Simulation summary

LiPd$_{2}$Ag$_{2}$ in P6$_{3}$/mmc | GGA-PBEsol | magnetic moment per formula unit: 0.00 μB
Cd$_{2}$SbAs in P2$_{1}$2$_{1}$2$_{1}$ | r2SCAN+rVV10 | net magnetic moment: 0.00 μB per formula unit
Rb$_{3}$AuPb$_{4}$ in Pmmn | r²SCAN | net moment: 0.00 μB/formula unit
Sc8C3N in R-3m | r2SCAN+rVV10 | net magnetic moment per f.u.: 0.00 Bohr magnetons
MnPt$_{3}$O$_{8}$ in R$\bar{3}$m | rVV10 (remark: not the ground state) | magnetic moment: 3.0 μB/formula unit
Ga7AlSb4As4 in P2 | r2SCAN+rVV10 | net magnetisation: 0.00 μB per formula unit
Ni$_{26}$IrPt$_{4}$AuGe$_{30}$BAs in Pm | r²SCAN | net moment per formula unit: 0.00 μB
NpSbTe in P4/nmm | HSE03 (remark: other calculations of this phase find no net moment) | magnetic moment per formula unit: 3.71 μB
CaLa$_{8}$Mn$_{7}$O$_{24}$ in P$\bar{1}$ | r2SCAN+U | net magnetic moment: 27.00 μB per formula unit
YCu2F8 in I422 | r²SCAN | net magnetisation: 1.00 μB per formula unit
Mn$_{3}$HgTe$_{4}$ in Pm | DFT-LDA (remark: not the ground state) | total spin moment: 14.69 μB per formula unit
Tl$_{2}$GaAlTe$_{4}$ in I$\bar{4}$2m | r2SCAN+rVV10 | magnetic moment: 0.00 μB per formula unit
WPd$_{72}$Si$_{23}$ in P1 | GGA-PBEsol | net magnetisation: 0.00 μB per formula unit
SO2 in Aea2 | r2SCAN+rVV10 | total spin moment: 0.00 μB/formula unit
CoPd$_{3}$ in P4/mmm | r²SCAN | magnetic moment: 3.00 μB per formula unit
RbNaPbO3 in C2/c | r2SCAN+rVV10 | net magnetic moment: 0.00 μB/formula unit
SrV$_{13}$O$_{18}$ in P1 | r2SCAN+U | total magnetic moment: 0.00 μB per formula unit
KCr$_{5}$O$_{2}$N$_{4}$ in P$\bar{3}$m1 | r²SCAN (remark: the magnetic order is undecided) | total spin moment: 3.0 μB/formula unit
Sr2MnTeO6 in I4/m | r2SCAN+U | magnetic moment: 0.00 μB per formula unit
In$_{7}$Te$_{10}$ in R32 | HSE06+D3 | magnetic moment per formula unit: 0.00 μB
Y2Sc4WN8 in Cm | r²SCAN | net magnetisation: 0.00 μB per formula unit
Hf$_{2}$Ti$_{5}$In$_{5}$ in C2/m | r²SCAN | magnetic moment: 0.00 μB/formula unit
ε-titanium monoxide | r2SCAN+U | net magnetic moment per f.u.: 0.00 Bohr magnetons
URhIn$_{4}$Ga in P4/mmm | r²SCAN | total magnetic moment: 0.00 μB/formula unit